First-principles data

RuCoSi2 (P4/mmm) by PW91 => volume of the unit cell 47.52 Å³, number of atoms in the cell 4
MnPd14Sb (P4/mmm) by DFT (r2SCAN) => conventional cell volume 243.0 Å³, number of atoms in the cell 16, volume per atom 15.19 Å³
ZrMo2SiC4 (P3m1) by MS-PBEl => conventional cell volume (8 atoms) 103.5 Å³
In3GaO6 (R32) by MACE-MPA-0 (machine-learned potential) => volume of the unit cell (hexagonal axes) 742.2 Å³, number of atoms in the cell 60
Mg3ZnSe4 (I-42m) by HSE12s => volume of the conventional unit cell 405.1 Å³, number of formula units Z 2
RbKCoO3 (P21/m) by r2SCAN+U => volume of the unit cell (12 atoms) 189.0 Å³
InB3N4 (Amm2) by PET-OMAD-S (machine-learned potential) => volume of the conventional unit cell (16 atoms) 155.5 Å³
NbNiB2 (Pnma) by DFT (r2SCAN) => unit cell volume (16 atoms) 152.9 Å³, volume per atom 9.556 Å³